DFT results

DFT (r2SCAN) predicts that Ti2Pd4Ni2B (I4/mmm) has a volume of the conventional unit cell of 240.8 Å³ and a number of formula units Z of 2. r2SCAN+U gives Pu₂MnBa₃O₉ (P3̄m1) a volume of the conventional unit cell of 232.3 Å³, a number of formula units Z of 1 and a volume per atom of 15.49 Å³. DFT (r2SCAN) predicts that AgPd₃Ge (P1̄) has a volume of the conventional unit cell of 1254 Å³, a number of formula units Z of 16 and a volume per atom of 15.68 Å³. BEEF-vdW gives Pb₂Sn₂Zn₂Ba₃ (Cm) a volume of the conventional unit cell (18 atoms) of 637.2 Å³ and a volume per atom of 35.40 Å³.